{"formula": "Cs4RbK3Br8", "sg": "R-3m", "xc": "r²SCAN+rVV10", "energy above the convex hull [meV per atom]": 31, "cohesive energy Ec [eV/atom]": 3.15, "mass density [g/cm3]": 3.45}
{"formula": "tetragonal AmCs2Cl6", "sg": "I4/mmm, #139", "xc": "r²SCAN+rVV10", "energy above the convex hull [meV per atom]": 0.0, "cohesive energy Ec [eV/atom]": 3.56, "mass density [g/cm3]": 4.20, "ΔHf (incl. SOC) [eV/atom]": -2.254}
{"formula": "monoclinic Sr5Mn4O13C", "sg": "Pm, #6", "xc": "r²SCAN+U", "energy above the convex hull [meV per atom]": 8, "mass density [g/cm3]": 4.96}
{"formula": "rhombohedral Sn2KRbBr6", "sg": "R3, #146", "xc": "r²SCAN+rVV10", "energy above the convex hull [meV per atom]": 40, "cohesive energy Ec [eV/atom]": 3.04, "mass density [g/cm3]": 3.83, "ΔHf (incl. SOC) [eV/atom]": -1.277}
{"formula": "tetragonal Mg2Rb3Br2Cl5", "sg": "I4/mmm, #139", "xc": "r²SCAN+rVV10", "energy above the convex hull [meV per atom]": 0.0, "cohesive energy Ec [eV/atom]": 3.51, "mass density [g/cm3]": 3.21}
{"formula": "triclinic CrCoF6", "sg": "P-1, #2", "xc": "r²SCAN+U", "energy above the convex hull [meV per atom]": 0.0, "mass density [g/cm3]": 4.03}
{"formula": "orthorhombic NbTi2MnO8", "sg": "Cmmm, #65", "xc": "r²SCAN+U", "energy above the convex hull [meV per atom]": 21, "mass density [g/cm3]": 4.74}
{"formula": "monoclinic C12H9Cl2N5OZn2", "sg": "C2/c, #15", "xc": "r²SCAN+rVV10", "energy above the convex hull [meV per atom]": 196, "cohesive energy Ec [eV/atom]": 4.96, "mass density [g/cm3]": 2.07}